Calculated properties

[r2SCAN+rVV10] orthorhombic V3B4(112)/hexagonal CoSn(10-10) interface: ideal work of separation = 3.10 J m⁻², shortest interfacial contact distance = 1.85 Å, work function of V3B4 minus that of CoSn = 0.44 eV
[DFT-r2SCAN] tetragonal SnZn2SiP4 (space group I-4, #82), neutral zinc-site vacancy, Wyckoff position 2c at (0, 0.5, 0.25), Zn-rich limit: energy of formation with atoms fixed at their unrelaxed positions = 3.62 eV
[r2SCAN+rVV10] tetragonal ZnScSb (space group P4/nmm, #129): net spin moment = 0.0 μ_B/atom
[r2SCAN+rVV10] triclinic C6H7Cl2N (space group P-1, #2): bulk modulus K = 17 GPa
[r2SCAN with HSE06 band edges] NASICON-type NaHf2As3O12, silicon at the arsenic position (remark: further charges may be stable): (0/−1) charge transition level above the VBM = 1.78 eV, (0/−1) charge transition level below the CBM = 4.42 eV
[DFT-r2SCAN] Sc6GaSi2 (space group Immm) (remark: the magnetic order is undecided): maximum local magnetic moment = 0.16 μ_B, μ_0M_s = 0.00 T, magnitude of the spin polarization at the Fermi level = 0.00 %, energy gain of the FM state over the most stable alternative spin configuration = -3 meV per magnetic atom
[GW (G0W0@HSE06)] tetragonal In2AgSbTe2 (space group I-4m2, #119): theoretical Eg = 0.6 eV
[r2SCAN+rVV10 with HSE06 band edges] Na4HgP2 (space group R-3m), interstitial H: N_unpaired (q = +1) = 0.00, N_unpaired (q = 0) = 1, N_unpaired (q = -1) = 0.00